## CoCuAl intermetallic in I4mm, No. 107
MACE-MPA-0 (machine-learned potential) results
unit cell volume: 70.91 Å³
number of atoms in the cell: 6
volume per atom: 11.82 Å³

## Ni<sub>2</sub>Cu<sub>5</sub> intermetallic in Immm, No. 71
DFT (r2SCAN) results
unit cell volume: 155.2 Å³
number of atoms in the cell: 14
volume per atom: 11.08 Å³

## Pb4SnSe5 in C2/m
DFT-PBEsol results
conventional cell volume (Z = 2): 559.1 Å³
volume per atom: 27.95 Å³

## imiterite Ag<sub>2</sub>HgS<sub>2</sub>
DFT (r2SCAN) results
unit-cell volume (Z = 2): 207.7 Å³
volume per atom: 20.77 Å³

## cubic RbBH<sub>4</sub> in F-43m, No. 216
PBE0 results
volume of the unit cell (24 atoms): 340.8 Å³

## Ag<sub>3</sub>SbS<sub>3</sub> in R3, No. 146
DFT (r2SCAN) results
unit cell volume (hexagonal axes): 582.5 Å³
number of atoms in the cell: 21

## copper cadmium aluminum sulfide CuCdAlS<sub>3</sub> in C222, No. 21
hybrid DFT (HSE06) results
volume of the unit cell: 498.5 Å³
number of atoms in the cell: 24

## ordered Si<sub>0.5</sub>Ge<sub>0.5</sub> in Imm2, No. 44
PET-OMat-S (machine-learned potential) results
unit cell volume (12 atoms): 263.3 Å³